DFT results

Compound & Space group & System & Theory & DOS near E$_F$ (about ±0.4 eV) [states/eV per atom] & Strain energy E$_s$ [meV per atom] & Mean in-plane stress σ$_∥$ (positive = tensile) [GPa] \\
\hline
hafnium tin selenide Hf$_2$Sn$_3$Se$_{10}$ & C2/m & -0.75% (001) biaxial strain & rev-vdW-DF2 & 0.321 & 0.706 & -0.571 \\